r²SCAN with HSE06 band edges run on dolomite CaMg(CO3)2 (space group R-3), Co on Mg's site finished: E_c − ε(2+/+) = 6.91 eV, ε(+/0) − E_v = 1.92 eV, E_c − ε(+/0) = 5.29 eV, ε(0/-) − E_v = 5.34 eV, E_c − ε(0/-) = 1.87 eV
r²SCAN+rVV10 run on SnBi (space group Fmmm) finished: R at λ = 450 nm = 74 %, R at λ = 550 nm = 73 %, R at λ = 633 nm = 80 %, R at λ = 650 nm = 81 %
Boltzmann equation in PET-MAD, on a structure that the potential relaxed and DFT didn't run on NaTa3Ir3CuSnGeSb2 (space group No. 160), temperature: 300 finished: average lattice thermal conductivity at 300 K from the Boltzmann transport equation with a machine-learned potential = 5.61 W/m·K, largest principal value of the lattice thermal conductivity tensor at 300 K (machine learning interatomic potential, phonon BTE) = 7.45 W/m·K, κ_L along the lowest-κ direction at 300 K (MLIP, BTE) = 1.93 W/m·K, MLIP-based Boltzmann-transport lattice thermal conductivity anisotropy (highest/lowest direction) at 300 K = 3.87, Tr(κ_L)/3 of the isotope-pure crystal at 300 K from the phonon Boltzmann equation with an ML interatomic potential = 5.64 W/m·K, average phonon broadening relative to mode frequency at 300 K from the BTE with a machine-learning force field = 0.73 %
r²SCAN+rVV10 run on C5H6F6O2 (space group No. 1) finished: hull distance = 245 meV/atom, energy of cohesion = 4.38 eV per atom, crystal density = 2.03 g/cc